Simulation summary

formula; case; functional; remark; zero phonon line (electron capture at charge +3) [eV]; relaxation energy (electron capture at charge +3) [eV]; mean phonon energy (electron capture at charge +3) [meV]; lower bound on the Huang Rhys factor (electron capture at charge +3); classical barrier to nonradiative capture (electron capture at charge +3) [eV]; emission peak if radiative (electron capture at charge +3) [eV]
GaN; Mo interstitial defect; r2SCAN with HSE06 band edges; further charges may be stable; 1.66; 0.59; 62; 9.6; 0.48; 1.06